Calculated properties

formula	space group	system	functional	remark	result
Rb3SnBiSb2	Cm, no. 8	-	r²SCAN+rVV10	-	occupation n_4p per Rb atom 6.0; normalized first moment of the occupied Rb 4p projected density of states about EF -12.63 eV; occupation n_5s per Sn atom 1.6; normalized first moment of the occupied Sn 5s projected density of states about EF -6.90 eV; occupation n_5p per Sn atom 2.6; normalized first moment of the occupied Sn 5p projected density of states about EF -2.41 eV
K2PtBr4	P4/mmm, no. 123	electron carriers	r²SCAN + SOC	-	maximum S²σ/τ at 300 K 6.8 ×10¹⁰ W/(m K² s); maximum S²σ/τ at 600 K 19 ×10¹⁰ W/(m K² s); maximum S²σ/τ at 900 K 30 ×10¹⁰ W/(m K² s)
MgGa2GeN4	Pmn2_1, no. 31	-	G₀W₀@r²SCAN	-	calculated smallest vertical QP gap minus fundamental QP gap (G₀W₀ without e–h interaction) 0.00 eV
C6H6INO	P2_1, no. 4	P = 0.5 GPa	LDA	-	calculated Eg^dir 3.413 eV
Sc3Ga4	Immm, no. 71	-	r²SCAN+rVV10	-	modulus of rigidity 58 GPa; Young's modulus 141 GPa
LaHf2Zn9	R-3m, no. 166	neutral zinc vacancy (site 2 of 3), 36 atoms/cell	r²SCAN+D3(BJ)-ATM	-	electronic density of states near the Fermi level (within about 0.4 eV) 0.650 states/eV per atom
MgO2H2(0001) (P-3m1) on top of Ba3P2O8(0001) (R-3m)	-	-	r²SCAN+rVV10	-	ideal work of separation 0.814 J/m^2; shortest nearest-neighbor distance across the interface 1.87 angstrom; interface dipole -0.605 eV
Tm3Rh3Ga8	Immm, no. 71	-	r²SCAN	-	occupation n_4p per Ga atom 2.2; normalized first moment of the occupied Ga 4p projected density of states about EF -3.44 eV
hexagonal CoSe	-	-	r²SCAN + SOC	-	MCA constant 1.41 MJ/m³; magnetocrystalline anisotropy energy 0.27 meV per magnetic atom; anisotropy field Ba 6.7 T; magnetic hardness parameter √(K/(μ₀M_s²)) 2.50; theoretical maximum energy product 56 kJ/m³; spin magnetization 0.53 T
RbTiF5	Imma, no. 74	-	r²SCAN + SOC	-	spin-orbit-induced spin splitting in the valence band 0.00 meV; VB spin-splitting coefficient α 0.00 eV Å; CB spin splitting 0.00 meV; spin-splitting parameter α of the conduction band 0.00 eV Å
Li4AlRh3O8	R-3m, no. 166	-	r²SCAN	-	occupation n_3p per Al atom 0.6; occupied Al 3p band center relative to the valence band maximum -5.83 eV; occupation n_4d per Rh atom 7.4; occupied Rh 4d band center relative to the valence band maximum -2.46 eV; occupation n_2p per O atom 5.1; occupied O 2p band center relative to the valence band maximum -4.48 eV
Sc3As2Se	P6_3/mmc, no. 194	ε_[0001] = -3%, uniaxial	r²SCAN	-	strain averaged over the two transverse directions 0.827 %
AgRu(PO4)2	C2/m, no. 12	evaluated at temperature T = 300 K	r²SCAN	-	phonon frequency below which 50% of the heat is carried for a grain size of 100 nm 109 cm^-1; phonon frequency below which 90% of the heat is carried for a grain size of 100 nm 276 cm^-1
Ta12O29	C2/m, no. 12	-	r²SCAN	-	ΔHf -3.04 eV/atom
W2B	I4/mcm, no. 140	P = 6 GPa	HISS+SOC	-	electronic density of states near the Fermi level (within about 0.2 eV) 0.375 states/eV per atom
Ag2Al2TeS3	C2	-	r²SCAN	-	highest polar longitudinal optical phonon frequency 475 cm^-1
Sc2NbAlB8	P6/mmm	-	r²SCAN	-	imaginary part of the dielectric constant due to interband transitions at 3 eV 11; imaginary part of the dielectric constant due to interband transitions at 5 eV 9.2
Y3Se4	Cmmm	start: r²SCAN	G₀W₀@r²SCAN	-	inelastic lifetime τ of 2 eV electrons in the G0W0 approximation 3.6 fs; single-shot GW inelastic MFP of excited electrons at 2 eV 1.5 nm; single-shot GW inelastic MFP of excited electrons at 5 eV 0.8 nm
hexagonal YH3	P-3c1, no. 165	-	r²SCAN	-	Pugh's ductility index (B/G) 1.42; P-wave velocity VP 6.31 km s⁻¹; shear sound velocity 3.81 km s⁻¹; Debye sound velocity vD 4.21 km s⁻¹; Debye temperature 590 K; lower limit of lattice thermal conductivity 1.7 W/m·K
YCuGeSe3	Cmcm, no. 63	-	HSE	-	calculated VBM–CBM gap 0.93 eV
Cu3Al14S24	Cm, no. 8	-	r²SCAN	-	bulk modulus 90 GPa
C15H14BrN3O4	P2_1, no. 4	-	r²SCAN+rVV10 shifted to the HSE06 gap	-	refractive index n at 6° from [100] (λ = 589 nm) 1.66; refractive index along the b axis at 589 nm 1.92; n(589 nm) nearly ⊥ ab 1.95
La3InTe2	Immm	(011) surface, ending in half a plane of La over Te, La and In	r²SCAN+rVV10	-	scalar surface stress ½ Tr f (positive if tensile) 0.2 N/m
MnRhAs6	C2/m, no. 12	-	r²SCAN	-	occupation n_3d per Mn atom 5.6; normalized first moment of the occupied Mn 3d projected density of states about EF -3.16 eV; occupation n_4d per Rh atom 8.2; normalized first moment of the occupied Rh 4d projected density of states about EF -3.34 eV; occupation n_4s per As atom 1.7; normalized first moment of the occupied As 4s projected density of states about EF -11.35 eV
Li2CaZrCl8	P-1, no. 2	-	r²SCAN+rVV10	-	formation energy relative to the convex hull 48 meV atom⁻¹; cohesive energy 4.11 eV/atom; ρ 2.38 g/cm^3
V5Zn	Cmmm, no. 65	-	r²SCAN	-	imaginary part of the dielectric constant due to interband transitions at 0.5 eV 143; imaginary part of the dielectric constant due to interband transitions at 0.75 eV 55; imaginary part of the dielectric constant due to interband transitions at 1 eV 33; imaginary part of the dielectric constant due to interband transitions at 1.25 eV 22; imaginary part of the dielectric constant due to interband transitions at 1.5 eV 19; imaginary part of the dielectric constant due to interband transitions at 2 eV 20
FrRb5F6	C2/m, no. 12	-	r²SCAN	-	ΔHf -2.84 eV/atom
Ti3Co2Ga3	P31m, no. 157	neutral gallium vacancy, 24 atoms/cell	r²SCAN	-	average outward relaxation of the first-neighbor shell around the defect 0.018 angstrom; largest displacement magnitude among host-lattice atoms 0.099 angstrom
α-CrF4	P42/mnm	-	r²SCAN+U+rVV10	-	mean combined spin moment of each Cr atom and the polarization it induces 2 μB
Na2PbNiF8	Cmmm, no. 65	-	r²SCAN+U	-	Ni-site μ_spin magnitude (incl. SOC) 1.71 μB
AgZn4Al2	C2/m, no. 12	-	r²SCAN	doubtful	electronic density of states near the Fermi level (within about 0.2 eV) 0.327 states/eV per atom
I-42d AgGaSe2(110) on P-4m2 AlInP2(100) [zincblende (110)], fit 2	-	-	r²SCAN+rVV10	this method missed its lab check	valence-band offset (AgGaSe2 minus AlInP2) 0.16 eV; conduction-band offset (AgGaSe2 minus AlInP2) -0.82 eV